Calculated properties

With r2SCAN, we obtain for Li3MnSc2S6 [C2/m] a site-projected magnetic moment of Mn of 3.72 μB.

With r2SCAN+rVV10 shifted to the HSE06 gap, we obtain for GaInZnSe₃S [P1] a calculated onset–gap separation (E_onset − E_gap) of 0.05 eV, a threshold energy for direct absorption of 10 per micrometer of 3.39 eV, an α_dir(589 nm) of 0.00 per μm and an ideal solar cell efficiency η (thickness L = 0.5 μm, direct absorption) of 12.8 %.

Calculations on Be₅CdSe₆ [P-4m2] (carriers: holes) with PBEsol, with the gap widened to HSE06's yield an electronic part of the relative permittivity after widening the bandgap to that of HSE06 of 5.7 and a static dielectric constant ε0 with a scissor correction to the HSE06 gap of 8.0.

Calculations on CuCsIF [P3m1] with r2SCAN+rVV10 yield an average electron effective mass of 0.27 mₑ.

With HSE06, we obtain for a Zn interstitial (Znᵢ) in spinel Sc₂ZnO₄ (remark: further charges may be stable) a (2+/0) CTL above the VBM of 4.51 eV and a (2+/0) CTL below the CBM of 0.37 eV.

Calculations on TaV4Fe5 [P4/mmm] with r2SCAN yield an average Bader volume per Ta atom of 15.1 Å³, an average Bader volume per V atom of 10.7 Å³ and an average Bader volume per Fe atom of 14.5 Å³.

With HSE06, we obtain for the CuBiS₂ (1 0 2) surface [Pnma] (outermost layer S, subsurface 2 Cu, from the bulk band edges) a valence band maximum below the vacuum level of 5.4 eV.

With MACE-MPA-0 (machine-learned potential), we obtain for CoRuHfSi [F-43m] a softest optical mode frequency at q = 0 (negative if unstable) of 174.5 1/cm.

With r2SCAN with HSE06's shift, we obtain for a-Zn₀.₅₅Sn₀.₂₁Ga₀.₁₃Al₀.₁₁O₁.₃₃ (remark: a learned potential made the glass) a refractive index at a wavelength of 633 nm of 1.972.

Calculations on C₁₀H₆N₂S₃ [P2₁] with HSE06 yield a calculated band gap of 2.6 eV.

Calculations on Pt₂Zr₃Sc [Pmc2₁] with r2SCAN yield an imaginary part of the interband dielectric function at 0.5 eV of 39, an imaginary part of the interband dielectric function at 0.75 eV of 34, an imaginary part of the interband dielectric function at 1 eV of 31, an imaginary part of the interband dielectric function at 1.25 eV of 32, an imaginary part of the interband dielectric function at 1.5 eV of 26 and an imaginary part of the interband dielectric function at 2 eV of 17.

With optB88-vdW, we obtain for Mg₃La [P6₃/mmc] a formation energy from the elements of -0.1 eV/atom. In the lab, Mg3La (DO3, Fm-3m) shows a formation enthalpy of -51.7 kJ/mol, or -0.134 eV/atom.

With r2SCAN+U, we obtain for NiHgCuF₆ [P4₂nm] a formation energy from the elements of -1.9 eV/atom.

Calculations on a Ce dopant on a Cd site (Ce_Cd) in Zn₄CdTe₄S [Imm2] (under the most favorable growth conditions for the defect) with r2SCAN+rVV10 with HSE06 band edges (remark: further charges may be stable) yield a formation energy for EF in the middle of the band gap of 1.42 eV.

With r2SCAN, we obtain for Nb₃TaAs₂P₂ [Cm] (under biaxial strain of -3.6% in the (001) plane) a volume of 16 A^3/atom.

Calculations on HgSn4Br8 [C2/m] with r2SCAN+rVV10 yield an energy above hull (E_hull) of 65 meV per atom, a cohesive energy per atom of 2.74 eV/atom, a theoretical density of 4.89 g/cm³ and a formation enthalpy with spin-orbit coupling of -0.686 eV/atom.

With r2SCAN, we obtain for Bi₃SbNb₄O₁₆ [P1] a theoretical density of 6.895 g/cm³, an average nearest-neighbor distance of 1.957 Å, a lattice parameter a of 5.530 Å, a b-axis length of 7.652 Å, a unit-cell parameter c of 8.031 Å and a mean interatomic distance between bismuth and its 6 nearest neighbouring atoms of 2.418 Å.

With HSE06, we obtain for Ni2RhSb [C2/m] a maximum absolute site-projected moment within Ni spheres of 0.96 μB and a maximum absolute site-projected moment within Rh spheres of 0.17 μB.

With HSE12, we obtain for SbAlB₂P₄ [P3m1] (in the unit cell of GaAlB₂P₄) a calculated band gap of 0.0 eV.

With r2SCAN, we obtain for Cu2MgGeSeS3 [Cm] a theoretical density of 4.14 g/cm³, an energy above the convex hull of competing phases of 22 meV per atom and a cohesive energy per atom of 3.78 eV/atom.

Calculations on ZnSrF₄ [Cmc2₁] with r2SCAN yield a static dielectric constant κ of 11.

With r2SCAN+rVV10, we obtain for InHg₂RbI₄ [P1] an average Bader volume per Rb atom of 30.4 Å³, an average Bader volume per Hg atom of 41.9 Å³, an average Bader volume per In atom of 21.0 Å³ and an average Bader volume per I atom of 49.7 Å³.

With dielectric-dependent PBE0, we obtain for GaN with an a-BO₁.₀₉N₀.₂₇ overlayer (remark: a learned potential made the glass) a calculated Eg,ins of 8.37 eV.

With r2SCAN, we obtain for Ir₃RhCa₂Sb₄ [P-4m2] a magnetic polarization J of 0.024 T and an electron spin polarisation at εF of 14 %.